First-principles data

r²SCAN predicts that MgTi4C2Se in P-6m2 has a unit-cell volume of 116.4 Å³, a number of formula units Z of 1 and a volume per atom of 14.55 Å³.
r²SCAN predicts that Zn4S3 in P-43m, cubic has a unit-cell volume of 132.7 Å³ and a number of formula units Z of 1.